Simulation summary

r2SCAN meta-GGA gives the Ba2LaSbO6(10-11) surface in #148 (terminated by half a plane of La over O, from the bulk band edges) a surface ionization energy of 3.2 eV. DFT (PBEsol) gives the Ti5Se4(0 0 1) surface in #87 (3.4 Å thick film) a surface ionization energy of 3.9 eV. r2SCAN+rVV10 predicts that the CuInSiTe4(1 1 0) surface in #82 (terminated by CuInTe2 over Te, from the bulk band edges) has a surface ionization energy of 5.5 eV. r2SCAN+U gives the (010) surface of Rb2Ni(SeO4)2·6H2O in P21/c (ending in O over OH, from the bulk band edges) a surface ionization energy of 6.8 eV. r2SCAN meta-GGA predicts that the SrIr2P2(10-11) surface in #154 (terminated by P over Ir, from the bulk band edges) has a surface ionization energy of 4.2 eV. r2SCAN+D4 predicts that the ordered Ga0.75Al0.25N(11-20) surface in #160 (6.3 Å thick film) has a surface ionization energy of 5.9 eV. HSE06 hybrid DFT predicts that a (0 1 1)-oriented surface of potassium tetrathioarsenate (K3AsS4) in #62 (terminated by S over KS, from the bulk band edges) has a surface ionization energy of 5.8 eV. optB88-vdW predicts that a freestanding sheet of Y2CI2 in #164 (3 monolayers) has a surface ionization energy of 5.4 eV. r2SCAN+rVV10 gives the Cd2ZnSe3(1 0 0) surface in #44 a surface ionization energy of 5.9 eV. r2SCAN meta-GGA gives the BeHgZnS3(1 0 0) surface in #44 (3.7 Å thick film) a surface ionization energy of 5.6 eV. HSE06 hybrid DFT predicts that a (1 0 0)-oriented surface of strontium selenite (SrSeO3) in #62 (terminated by O over Se, from the bulk band edges) has a surface ionization energy of 6.4 eV. r2SCAN meta-GGA gives the BaAgP3O9(0 0 1) surface in #19 (terminated by O over O and BaO, from the bulk band edges) a surface ionization energy of 5.6 eV. r2SCAN+U predicts that the BaMn3(P2O7)2(1 0 -1) surface in #14 (terminated by half a plane of O over Mn, half a plane of O, half a plane of O, P, half a plane of O and O, from the bulk band edges) has a surface ionization energy of 5.9 eV. r2SCAN meta-GGA predicts that the Ag2ZrTeO6(11-23) surface in #148 has a surface ionization energy of 5.2 eV. HSE06 hybrid DFT gives the YSc3(BO3)4(1 -1 2) surface in #2 (terminated by 3 O over O, from the bulk band edges) a surface ionization energy of 8.1 eV. HSE06 hybrid DFT predicts that the HgZn2Se3(1 0 1) surface in #9 (terminated by Se over HgZn2Se, from the bulk band edges) has a surface ionization energy of 6.0 eV. HSE06 hybrid DFT gives the monazite-type yttrium(III) phosphate(0 0 1) surface (terminated by O over 2 O, from the bulk band edges) a surface ionization energy of 9.1 eV. HSE06 hybrid DFT gives the (01-11) surface of hexagonal Gd2O3 in P-3m1 (ending in O over Gd, from the bulk band edges) a surface ionization energy of 6.2 eV. HSE06 hybrid DFT gives the Tl6SCl4(1 0 0) surface in #128 (terminated by Tl (out of TlCl2) over 2 Cl (out of TlCl2) and Tl, from the bulk band edges) a surface ionization energy of 4.8 eV. r2SCAN+U predicts that the CaTi2O4-type triiron tetraoxide(0 0 1) surface (terminated by FeO over O, from the bulk band edges) has a surface ionization energy of 5.6 eV. r2SCAN meta-GGA predicts that a (1 0 1)-oriented surface of lanthanum copper oxytelluride (LaCuOTe) in #129 (terminated by Te over CuO, from the bulk band edges) has a surface ionization energy of 4.4 eV. HSE06 hybrid DFT predicts that a (1 0 0)-oriented surface of dicalcium diborate (Ca2B2O5) in #19 (terminated by CaO (out of Ca2BO4) over CaBO3 (out of Ca2BO4) and B, from the bulk band edges) has a surface ionization energy of 6.3 eV. HSE06 hybrid DFT predicts that the Cs3B6H12Se4Br(11-20) surface in #186 (terminated by 2 H over Cs, from the bulk band edges) has a surface ionization energy of 5.9 eV. HSE06 hybrid DFT predicts that the SrAl2Te2Se2(0 1 0) surface in #66 (terminated by half a plane of Sr over Te, from the bulk band edges) has a surface ionization energy of 4.7 eV. HSE06 hybrid DFT predicts that a (1 1 0)-oriented surface of sinoite (disilicon dinitride oxide) (terminated by SiN over O, from the bulk band edges) has a surface ionization energy of 7.8 eV. HSE06 hybrid DFT gives a (1 0 1)-oriented surface of scheelite-type sodium rhenate(VII) (terminated by Na over O, from the bulk band edges) a surface ionization energy of 8.2 eV.